PBEsol0 predicts that CdIn2SiAs4 [I-42m] has a volume of 25.3 Å³/atom.